Calculated properties

r2SCAN meta-GGA gives Sc2TaGe2 in P4/mbm an EFG V_zz (Sc) of -0.94 ×10²¹ V/m², an asymmetry parameter η of the Sc EFG tensor of 0.27, a Sc quadrupolar coupling constant C_Q (absolute value) of 4.99 MHz, a maximum scandium nuclear quadrupole resonance (NQR) frequency of 1.06 MHz, an EFG V_zz (Ta) of 18.4 ×10²¹ V/m² and an asymmetry parameter η of the Ta EFG tensor of 0.00. r2SCAN meta-GGA gives La2Pt6GaSi in Pmmn an average net Bader charge per La atom of 1.76 e, an average net Bader charge per Pt atom of -0.90 e, an average net Bader charge per Ga atom of 0.57 e and an average net Bader charge per Si atom of 1.31 e.